DFT results

Q: What does r²SCAN+U give for Na₆CoCl₈ (R3̄m)?
A: The atomic volume is 23 Å³ per atom.

Q: What does PBEsol give for LiCa₂AlSi₂ (Ibam)?
A: The calculated density is 2.28 g cm⁻³, the E_hull (compound itself excluded from the hull) is -20 meV atom⁻¹ and the N(E_F) is 0.15 per eV per atom.